Calculated properties

formula; symmetry; system; method; remark; result
amorphous As41Ge28Te24Se7; -; -; r²SCAN with HSE06's shift; "a learned potential made the glass; this method failed a lab check: Tauc gap, between like materials"; calculated band gap energy by the Tauc method 0.568 eV
monoclinic Ag2CdSiTeS3; #8; electron transport; r²SCAN + spin-orbit coupling; -; "900 K Seebeck coefficient when doped to 1e+18 carriers per cubic centimeter -426 uV/K; 900 K Seebeck coefficient when doped to 1e+19 carriers per cubic centimeter -243 uV/K; 900 K Seebeck coefficient when doped to 1e+20 carriers per cubic centimeter -96 uV/K"
orthorhombic ScHfAu6; #25; -; r²SCAN; -; "plasma frequency 4.37 eV; √⟨v_F²⟩ 6.08 ×10⁵ m/s; product of electrical resistivity ρ and carrier mean free path λ 16.8 ×10⁻¹⁶ Ω m²; ω_p,min 3.94 eV; highest plasma frequency ω_p in any direction 4.98 eV; product of resistivity and electron mean free path along the most favourable axis 13.2 ×10⁻¹⁶ Ω m²"
tetragonal WMo5Al2; #115; -; EAM (force field); -; mean atomic volume 16 A^3/atom
trigonal TlCdSbCl6; #149; -; r²SCAN+rVV10; -; "hole effective mass m_h* in the (001) plane 2.1 m0; c-axis hole mass m_h,c 1.8 m0"
K3Tl3PbBr8; R-3m; -; r²SCAN+rVV10 shifted to the HSE06 gap; -; "refractive index at 589 nm (E ⊥ c) 1.95; refractive index n in the crystallographic c direction at λ = 589 nm 1.97"
Ba5Sr2Au; Cmc21; -; r²SCAN; -; mean atomic volume 54 A^3/atom
L12 Pd3Cu; -; -; r²SCAN; -; "Raman efficiency (strongest line) 0 ×10⁻⁹ per cm per sr; total Raman scattering efficiency 0 ×10⁻⁹ per cm per sr"
orthorhombic Na2TiAs2; #72; -; PBEsol; -; "ρ 3.22 g/cc; E_hull (compound itself excluded from the hull) 121 meV atom⁻¹"
triclinic Na7Al3O8; #2; -; r²SCAN; -; "convex hull distance ΔE_hull 0.0 meV atom⁻¹; cohesive energy E_c 4.65 eV/atom; ρ 2.68 g/cc"
hexagonal CaY5Al3; #193; -; r²SCAN; -; "electric field gradient (EFG) V_zz at calcium nuclei -0.17 ×10²¹ V/m²; calcium electric field gradient (EFG) asymmetry parameter 0.00; Ca quadrupolar coupling magnitude 0.169 MHz; highest ν_NQR(Ca) 0.036 MHz; electric field gradient (EFG) V_zz at aluminum nuclei 0.69 ×10²¹ V/m²; aluminum electric field gradient (EFG) asymmetry parameter 0.24"
orthorhombic Hg3CdS4; #31; missing mercury atom (v(Hg)), position 2a, x/a = 0, y/b = 0.17, z/c = 0; r²SCAN+rVV10 with HSE06 band edges; further charges may be stable; "(4+/2+) level relative to the valence band maximum 0.06 eV; (4+/2+) level's depth below the conduction band minimum 0.83 eV; (2+/0) level relative to the valence band maximum 0.48 eV; (2+/0) level's depth below the conduction band minimum 0.41 eV; (0/2-) level relative to the valence band maximum 0.61 eV; (0/2-) level's depth below the conduction band minimum 0.28 eV"
monoclinic TaFe2B2; #11; -; r²SCAN; -; formation enthalpy -0.4 eV/atom
tetragonal ZnSb2; #141; -; r²SCAN+rVV10; -; magnetic moment 0.0 μB per atom
cubic Hf2FeCo; #225; -; r²SCAN; -; "shear modulus of elasticity 82.6 GPa; Young modulus 211 GPa; lateral contraction ratio ν 0.28; ρ 12.5 g/cc; bulk modulus of elasticity 157 GPa; elastic anisotropy (universal index) 0.11"
orthorhombic Tl2TiO3; #62; -; r²SCAN; -; "convex hull distance ΔE_hull 0.0 meV atom⁻¹; cohesive energy E_c 4.97 eV/atom; ρ 7.22 g/cc; SOC-corrected formation energy -2.029 eV/atom"
rhombohedral SrPb2Ge2O7; #167; -; HSE06; -; calculated band gap 4.5 eV
Fr2Cd2O3; C2/m; -; r²SCAN; -; "mean Bader effective charge Q_B of Fr 0.81 e; mean Bader effective charge Q_B of Cd 1.10 e; mean Bader effective charge Q_B of O -1.28 e"
amorphous SiO2-Al2O3-GeO2 (molar ratio 81.4:13:5.6); -; -; r²SCAN+rVV10; a learned potential made the glass; "mass density 2.382 g/cc; Young modulus 67.533 GPa; average cation CN 4.033; average bond length 1.659 angstrom; per-atom formation energy -2.914 eV/atom"
tetragonal MgZnGaAl2; #107; -; PET-OMAD-S (machine-learned potential); -; "Voigt–Reuss–Hill shear modulus 24.30 GPa; VRH-averaged elastic modulus E 64.64 GPa; elastic tensor component C11 90.18 GPa; elastic tensor component C12 54.79 GPa; elastic tensor component C13 36.81 GPa; elastic tensor component C33 137.3 GPa"
monoclinic TlSeO2F; #11; -; PBEsol; -; mean atomic volume 19 A^3/atom
cubic Ti2MoCu; #225; -; PBEsol; -; bulk elastic modulus 170 GPa
orthorhombic Au14GaSb; #38; -; r²SCAN; -; "Bader volume averaged over Au sites 18.5 Å^3; Bader volume averaged over Ga sites 13.5 Å^3; Bader volume averaged over Sb sites 19.4 Å^3"
orthorhombic Mg5Pt6Sb; #71; -; r²SCAN; -; "Pt 5d projected DOS at the Fermi level (states/eV per Pt atom) 0.20; Sb 5s projected DOS at the Fermi level (states/eV per Sb atom) 0.062; Sb 5p projected DOS at the Fermi level (states/eV per Sb atom) 0.51"
cubic Y4RhAl (111) surface; #216; 3 Y termination above RhAl3 and, on the other side, 4 Y termination above 3 Rh; r²SCAN; -; "average surface energy 1.30 J/m²; mean tensile surface stress averaged over in-plane directions 1.3 N/m"
rhombohedral SnV3Br8; #166; -; r²SCAN+U+rVV10; -; effective mass of electrons in the (001) plane 2.6 m0
orthorhombic LaMg4Al2; #65; -; r²SCAN; -; "shear modulus of elasticity 31.4 GPa; Young modulus 77.7 GPa; lateral contraction ratio ν 0.24; ρ 2.90 g/cc; bulk modulus of elasticity 49.1 GPa; elastic anisotropy (universal index) 0.94"
orthorhombic Cs2Ni2CoS4; #69; -; MACE-MPA-0 (machine-learned potential); doubtful: it relaxed to a cell whose proportions differ from the given one's by over 8%; "Voigt–Reuss–Hill shear modulus 10.82 GPa; VRH-averaged elastic modulus E 27.89 GPa; highest zone-center phonon frequency of the computed cell 349.4 cm-1; VRH Poisson's ratio 0.289; longitudinal sound speed in the polycrystalline material 3.046 km/s; polycrystalline shear wave velocity 1.659 km/s"
tetragonal Pd4PtZn5; #123; -; r²SCAN; -; mean atomic volume 14 A^3/atom
orthorhombic SnSi3; #44; ε_[001] = -0.8%, uniaxial; GFN1-xTB (tight binding); -; lowest zone-centre optic mode frequency (negative when imaginary) 35.32 cm-1
Y6MgTe8; Fm-3m; -; r²SCAN+rVV10; -; "interband imaginary permittivity ε″ at 0.5 eV 2.3; interband imaginary permittivity ε″ at 0.75 eV 1.3; interband imaginary permittivity ε″ at 1 eV 3.0; interband imaginary permittivity ε″ at 1.25 eV 5.0; interband imaginary permittivity ε″ at 1.5 eV 2.8; interband imaginary permittivity ε″ at 2 eV 1.4"
VRuPtAu; Pmmm; -; PET-OMat-S (machine-learned potential); -; lowest zone-centre optic mode frequency (negative when imaginary) -60.26 cm-1